Calculated properties

compound, symmetry, method, energy separation between the two highest valence bands [eV]
MgZn2MoN4 (magnesium zinc molybdenum nitride), I-42m, r²SCAN, 0.00